Calculated properties

Q: What does r2SCAN+U give for UNpO5 (C2/c)?
A: The distance to the convex hull is 42 meV atom⁻¹ and the theoretical density is 8.16 g/cc.

Q: What does r²SCAN give for Na2PtH4 (I4/mmm)?
A: The distance to the convex hull is 0.0 meV atom⁻¹, the cohesive energy E$_c$ is 2.90 eV/atom, the theoretical density is 4.53 g/cc and the heat of formation with spin-orbit effects included is -0.441 eV/atom.

Task: estimate the r2SCAN+rVV10 result for Rb$_2$NaLaBr$_6$ (rubidium sodium lanthanum bromide) (P2$_1$/c).
Answer: distance to the convex hull 39 meV atom⁻¹, cohesive energy E$_c$ 3.67 eV/atom and theoretical density 3.81 g/cc

Task: estimate the r²SCAN result for Ba$_4$Ta$_2$O$_9$ (barium tantalum oxide) (C2/c).
Answer: distance to the convex hull 20 meV atom⁻¹, cohesive energy E$_c$ 6.52 eV/atom, theoretical density 7.02 g/cc and heat of formation with spin-orbit effects included -3.211 eV/atom

Task: estimate the r²SCAN result for ordered K$_{1.5}$Li$_{0.5}$SeO$_3$ (P$\bar{3}$m1).
Answer: distance to the convex hull 40 meV atom⁻¹, cohesive energy E$_c$ 3.77 eV/atom and theoretical density 3.15 g/cc

Task: estimate the r2SCAN+rVV10 result for HgAsBr (P21/m).
Answer: distance to the convex hull 60 meV atom⁻¹, cohesive energy E$_c$ 2.03 eV/atom, theoretical density 6.56 g/cc and heat of formation with spin-orbit effects included -0.269 eV/atom

Task: estimate the r²SCAN result for KAuZrS$_3$ (potassium gold zirconium sulfide) (P2$_1$/m).
Answer: distance to the convex hull 21 meV atom⁻¹, cohesive energy E$_c$ 4.47 eV/atom, theoretical density 4.91 g/cc and heat of formation with spin-orbit effects included -1.339 eV/atom

Task: estimate the r2SCAN+rVV10 result for TlPbSnBr$_6$ (thallium lead tin bromide) (P$\bar{3}$1c).
Answer: distance to the convex hull 100 meV atom⁻¹, cohesive energy E$_c$ 2.82 eV/atom, theoretical density 5.09 g/cc and heat of formation with spin-orbit effects included -0.785 eV/atom

Task: estimate the r²SCAN result for intermetallic BaCa$_6$Mg (R$\bar{3}$m).
Answer: distance to the convex hull 73 meV atom⁻¹, cohesive energy E$_c$ 1.98 eV/atom and theoretical density 1.97 g/cc

Task: estimate the r2SCAN+rVV10 result for KGdThTe$_6$ (potassium gadolinium thorium telluride) (Amm2).
Answer: distance to the convex hull 37 meV atom⁻¹, cohesive energy E$_c$ 4.17 eV/atom, theoretical density 6.15 g/cc and heat of formation with spin-orbit effects included -1.208 eV/atom

Task: estimate the r2SCAN+rVV10 result for DyAl$_3$Cl$_{12}$ (dysprosium aluminum chloride) (P3$_1$12) (remark: 4f levels left out).
Answer: distance to the convex hull 39 meV atom⁻¹ and theoretical density 2.36 g/cc

Q: What does r2SCAN+rVV10 give for RbLiPm2Se4 (Cmcm) (remark: 4f levels left out)?
A: The distance to the convex hull is 0.0 meV atom⁻¹ and the theoretical density is 5.15 g/cc.

Q: What does r2SCAN+U give for CeYCl$_3$ (cerium yttrium chloride) (C2/m)?
A: The distance to the convex hull is 24 meV atom⁻¹ and the theoretical density is 3.92 g/cc.

Task: estimate the r2SCAN+rVV10 result for Sb$_2$OSe$_2$ (C2/m).
Answer: distance to the convex hull 6 meV atom⁻¹, cohesive energy E$_c$ 3.44 eV/atom, theoretical density 5.80 g/cc and heat of formation with spin-orbit effects included -0.658 eV/atom

Q: What does r2SCAN+U give for RbKMnO$_4$ (rubidium potassium manganese oxide) (Pnma)?
A: The distance to the convex hull is 0.0 meV atom⁻¹ and the theoretical density is 3.35 g/cc.

Q: What does r²SCAN give for Rb$_2$TiF$_6$ (rubidium titanium fluoride) (P6$_3$mc)?
A: The distance to the convex hull is 8 meV atom⁻¹, the cohesive energy E$_c$ is 4.80 eV/atom and the theoretical density is 3.69 g/cc.
Experiment gives Rb2TiF6 (P-3m1) a density of 3.6 g/cm³.

Task: estimate the r2SCAN+rVV10 result for ErAgTe$_2$ (erbium silver telluride) (P$\bar{4}$2$_1$m) (remark: 4f levels left out).
Answer: distance to the convex hull 0.0 meV atom⁻¹, theoretical density 7.71 g/cc and heat of formation with spin-orbit effects included -1.047 eV/atom
When ErAgTe2 (P-421m) is measured, the density is 7.6 g/cm³ (tetragonal, AgGdTe2 type, single crystal, X-ray).

Task: estimate the r²SCAN result for Na3Mn2TaS6 (C2/m).
Answer: distance to the convex hull 19 meV atom⁻¹, cohesive energy E$_c$ 4.21 eV/atom, theoretical density 3.94 g/cc and heat of formation with spin-orbit effects included -1.257 eV/atom

Q: What does r²SCAN give for RbOsO4 (I41/a)?
A: The distance to the convex hull is 0.0 meV atom⁻¹, the cohesive energy E$_c$ is 4.77 eV/atom, the theoretical density is 4.97 g/cc and the heat of formation with spin-orbit effects included is -1.396 eV/atom.

Q: What does r2SCAN+U give for Sr5Cr3O12F (P21)?
A: The distance to the convex hull is 0.0 meV atom⁻¹ and the theoretical density is 4.19 g/cc.

Q: What does r²SCAN give for Ac$_2$UNpN$_6$ (actinium uranium neptunium nitride) (Fm$\bar{3}$m)?
A: The distance to the convex hull is 43 meV atom⁻¹, the cohesive energy E$_c$ is 6.12 eV/atom, the theoretical density is 10.66 g/cc and the heat of formation with spin-orbit effects included is -1.598 eV/atom.

Q: What does r2SCAN+rVV10 give for KInCl$_4$ (potassium indium chloride) (Pnna)?
A: The distance to the convex hull is 31 meV atom⁻¹, the cohesive energy E$_c$ is 3.21 eV/atom and the theoretical density is 2.77 g/cc.

Task: estimate the r²SCAN result for NaBa$_3$PaO$_6$ (sodium barium protactinium oxide) (R$\bar{3}$c).
Answer: distance to the convex hull 0.0 meV atom⁻¹, cohesive energy E$_c$ 5.91 eV/atom, theoretical density 6.30 g/cc and heat of formation with spin-orbit effects included -3.143 eV/atom

Task: estimate the r²SCAN result for TmMoO4Br (P-1) (remark: 4f levels left out).
Answer: distance to the convex hull 0.0 meV atom⁻¹ and theoretical density 5.63 g/cc